Calculated properties

SrNaAs (P-62m) / DFT-PBEsol / unit cell volume (9 atoms): 238.5 Å³ / volume per atom: 26.50 Å³
SnMg3Ag2Zr2 (Fmmm) / DFT-r2SCAN / volume of the conventional unit cell: 652.9 Å³ / number of formula units Z: 4
Pb2OI2 (C2/m) / r2SCAN+rVV10 / unit cell volume: 674.4 Å³ / number of formula units Z: 4
Am2KCl8 (P-1) / r2SCAN+rVV10 / conventional cell volume (11 atoms): 322.9 Å³
ferrocene (C10H10Fe) (P2_1/c) / PET-OMAD-S+D3(BJ) (machine-learned potential) / unit cell volume: 356.3 Å³ / number of formula units Z: 2
CuRhS2 (R-3m) / DFT-r2SCAN / unit-cell volume (hexagonal axes, 12 atoms): 217.8 Å³
ZnCuY2Sb2O2 (P-4m2) / PBEsol+U / unit cell volume (8 atoms): 147.5 Å³
WCr2 (P63/mmc) / r2SCAN+rVV10 / cell volume: 154.0 Å³ / number of atoms in the cell: 12
Bi6Zr2HfCa3 (C2/m) / DFT-PBEsol / cell volume: 691.7 Å³ / number of atoms in the cell: 24
Ru6Rh4CuNi (P3m1) / PET-OMat-S (machine-learned potential) / conventional cell volume (12 atoms): 162.9 Å³
Zn4SnTe2Se3 (Cm) / DFT-r2SCAN / unit cell volume (20 atoms): 539.5 Å³
Li8TeSe3O16 (P2) / SCAN / unit cell volume: 278.1 Å³ / number of formula units Z: 1
AgLaCaSSe2 (Cmcm) / GAM / unit cell volume (Z = 4): 647.9 Å³
Ga3PAs2 (P3m1) / GAM / unit cell volume (Z = 1): 140.2 Å³
ZrHf4S9Te (P3m1) / HSE06+D3(BJ) / unit cell volume: 328.5 Å³ / number of formula units Z: 1
CsSb4F13 (I-4) / DFT-r2SCAN / conventional cell volume: 627.1 Å³ / number of atoms in the cell: 36
TiZr4C4 (I4/m) / DFT-r2SCAN / cell volume V (Z = 2): 251.8 Å³
In2Au2Mg2Sr (R-3m) / DFT-PBEsol / unit cell volume (hexagonal axes, Z = 3): 496.2 Å³
Ca2Fe2N3 (C2/m) / DFT-r2SCAN / cell volume V: 184.9 Å³ / number of atoms in the cell: 14 / volume per atom: 13.21 Å³
LuSr2AsO6 (C2/m) / DFT-r2SCAN / volume of the unit cell: 252.2 Å³ / number of formula units Z: 2
CaNb2O6 (Pbcn) / MACE-MPA-0 (a learned potential that was trained on PBE), at its own relaxed structure and not DFT's / volume of the conventional unit cell (36 atoms): 473.8 Å³
Pb3BeSTe3 (R3m) / DFT-PBEsol / volume of the conventional unit cell (hexagonal axes): 792.8 Å³ / number of atoms in the cell: 24 / volume per atom: 33.04 Å³
Tl2YRbI6 (R3) / PET-MAD-S 1.6 (machine-learned potential) / volume of the unit cell (hexagonal axes): 1472 Å³ / number of atoms in the cell: 30
CsPH2 (Amm2) / DFT-r2SCAN / cell volume (Z = 2): 180.1 Å³
NbV (Pm-3m) / PET-OMat-S (machine-learned potential) / unit cell volume (2 atoms): 31.90 Å³
SnV (I4/mmm) / vdW-DF3-opt1 / unit cell volume: 149.3 Å³ / number of formula units Z: 4
In3CuAs2Se2 (P-4m2) / PET-OMAD-S (machine-learned potential) / unit cell volume: 209.1 Å³ / number of atoms in the cell: 8
HgCaBa (I4mm) / DFT-PBEsol / unit-cell volume (Z = 2): 214.8 Å³
Al4PAsSb2 (Amm2) / DFT-PBEsol / cell volume V: 402.8 Å³ / number of formula units Z: 2
silver(I) selenide (I4/mmm) / MACE-MPA-0 (machine-learned potential) (remark: doubtful) / volume of the unit cell: 133.2 Å³ / number of formula units Z: 2
Mn2PCl (P3m1) / DFT-PBEsol (remark: not the ground state) / volume of the conventional unit cell (4 atoms): 64.58 Å³
TiYGe (P4/nmm) / DFT-PBEsol / unit cell volume: 122.0 Å³ / number of atoms in the cell: 6